First-principles data

Compound	Symmetry	Functional	Remark	Result
hexagonal CuS7SiTb3	P63	r²SCAN	4f levels left out	gap slope with pressure -24.0 meV/GPa; calculated gap slope with log volume 1.81 eV; calculated least direct gap slope with log volume 1.27 eV; hydrostatic bulk modulus 75.4 GPa
monoclinic Cl3O2Rb8	C2/m	r2SCAN+rVV10	-	net moment 0.07 μB/atom
Th3Al2	P4/mbm	r²SCAN	-	states at the Fermi level per eV per atom of its element (Th 6d) 1.20; states at the Fermi level per eV per atom of its element (Th 5f) 0.35; states at the Fermi level per eV per atom of its element (Al 3p) 0.55
orthorhombic actinium neptunium oxide (AcNpO5)	Immm	r2SCAN shifted to the HSE06 gap with spin–orbit coupling	-	onset of direct absorption at 1 per μm 2.94 eV; calculated onset above band gap 0.34 eV; onset of direct absorption at 10 per μm 3.85 eV; direct absorption at 589 nm 0.00 per μm; efficiency of an ideal solar cell 0.5 μm thick by direct absorption 5.0 %